According to rVV10, LuGaTe3 (space group Cmc21) has a conventional cell volume of 677.8 Å³ and a number of formula units Z of 4. At the PET-OMat-S (machine-learned potential) level, rock-salt ScAs (space group No. 225) shows a cell volume V (8 atoms) of 165.6 Å³ and a volume per atom of 20.70 Å³. At the r²SCAN+SOC level, rhombohedral La2PtAl3 (space group No. 166) shows a unit cell volume (hexagonal axes) of 380.7 Å³, a number of formula units Z of 3 and a volume per atom of 21.15 Å³. At the DFT (PBEsol) level, orthorhombic BeAg2GeTe4 (space group No. 40) shows a unit cell volume (Z = 4) of 898.5 Å³. At the DFT (r2SCAN) level, hexagonal GdHSe (space group No. 187) shows a volume of the conventional unit cell of 51.60 Å³, a number of atoms in the cell of 3 and a volume per atom of 17.20 Å³. According to PET-MAD-S 1.6 (machine-learned potential), tetragonal ScSF (space group No. 129) has a unit cell volume (Z = 2) of 82.72 Å³. At the DFT (r2SCAN) level, triclinic SmAgUO5 (space group No. 2) shows a conventional cell volume (16 atoms) of 238.6 Å³ and a volume per atom of 14.91 Å³. According to DFT (PBE), wurtzite BeO has a volume of the conventional unit cell (4 atoms) of 28.20 Å³. According to PET-OMat-S (machine-learned potential), tetragonal Cs2PbMgBr6 (space group No. 123) has a unit-cell volume (Z = 1) of 382.8 Å³ and a volume per atom of 38.28 Å³. At the DFT (PBE) level, monoclinic Si (space group No. 12) shows a conventional cell volume of 339.7 Å³, a number of atoms in the cell of 16 and a volume per atom of 21.23 Å³. At the SevenNet-l3i5 (machine-learned potential) level, monoclinic MgHg3O4 (space group No. 6) shows a volume of the unit cell (8 atoms) of 134.4 Å³. At the r²SCAN+D3(BJ) level, Ti3Pd4In2 (space group P-3m1) shows a unit cell volume of 145.9 Å³ and a number of formula units Z of 1.